Computed values

We ran HSEsol on Nd2BiO2 (I4/mmm) and found that its density of electronic states g(E) within roughly 0.2 eV on either side of the Fermi level is 0.782 states/eV per atom, its electron spin polarization in an energy window around EF is 85.36 % and its highest spin magnetic moment among all atomic sites is 3.002 Bohr magnetons.
When the (001) surface of double perovskite Sr2CaTeO6 is calculated with r2SCAN meta-GGA (remark: from the mean of two faces 1.1 eV apart; about 1.5 eV less on a face of like energy), the surface electron affinity (semilocal DFT) is 0.98 eV and the VBM depth below vacuum (semi-local functional) is 5.39 eV.